Formula & Space group & Method & Volume of the unit cell [Å³] & Number of atoms in the cell \\
\hline
Nb₉As₂S₁₀ & P6̄2m & B3LYP & 381.1 & 21 \\